DFT results

PbSiP2 [No. 156] / optB88-vdW / unit cell volume: 108.0 Å³ / number of formula units Z: 1 / volume per atom: 27.00 Å³
Mg2Zn2HfSnO8 [No. 12] / SevenNet-l3i5 (machine-learned potential) / unit cell volume (28 atoms): 335.3 Å³ / volume per atom: 11.97 Å³
SnSi3 [No. 115] / rSCAN / unit cell volume: 73.75 Å³ / number of formula units Z: 1
BeSiSb2 [No. 122] / r2SCAN+rVV10 / cell volume V (16 atoms): 389.1 Å³
rock-salt SrO [Fm-3m] / sX-LDA (remark: doubtful: the cell isn't fully relaxed) / unit cell volume (Z = 4): 129.9 Å³ / volume per atom: 16.24 Å³
ZrTiN2 [No. 123] / DFT-PBEsol / unit cell volume: 42.76 Å³ / number of atoms in the cell: 4 / volume per atom: 10.69 Å³
Cs2AmF6 [No. 164] / DFT (r2SCAN) / unit cell volume: 185.4 Å³ / number of atoms in the cell: 9
Ti3CN2 [No. 12] / DFT-PBEsol / unit cell volume: 227.4 Å³ / number of atoms in the cell: 24